Calculations on monoclinic Hf1 O6 Zr2 (C2) with DFT (PBEsol) yield a unit cell volume (18 atoms) of 447.8 Å³. Calculations on MgTi2VPd2 (P4/mmm) with DFT (r2SCAN) yield a unit cell volume (Z = 1) of 93.42 Å³. With rev-vdW-DF2, we obtain for trigonal As2 Cl2 Zn1 (P-3m1) a unit cell volume (10 atoms) of 233.2 Å³. With DFT (PBE), we obtain for orthorhombic Cd1 S3 Se1 Zn3 (Amm2) a unit cell volume of 358.4 Å³ and a number of formula units Z of 2. With r2SCAN+rVV10, we obtain for trigonal Cu1 In1 P2 Se6 (P31c) a unit cell volume (20 atoms) of 481.4 Å³. Calculations on BaAl2ZrO6 (R32) with SCAN yield a unit cell volume (hexagonal axes, 30 atoms) of 323.5 Å³. Calculations on MnCrIr6 (P-6m2) with SCAN+rVV10 yield a unit cell volume of 104.6 Å³ and a number of formula units Z of 1. With DFT (r2SCAN), we obtain for monoclinic As3 La4 P1 Pd2 Pt2 (C2) a unit cell volume (48 atoms) of 1064 Å³ and a volume per atom of 22.16 Å³. Calculations on cubic Al8 Co3 Ni1 (Pm-3m) with DFT (PBEsol) yield a unit cell volume of 176.8 Å³ and a number of formula units Z of 1. Calculations on orthorhombic Ag3Sn with r2SCAN+rVV10 yield a unit cell volume (Z = 2) of 147.6 Å³ and a volume per atom of 18.45 Å³. With r2SCAN+rVV10, we obtain for hexagonal Bi1 Li1 Ni1 (P63/mmc) a unit cell volume (6 atoms) of 100.8 Å³. With DFT (PBE), we obtain for monoclinic Cs2 Si1 Te3 (C2/m) a unit cell volume (24 atoms) of 1155 Å³.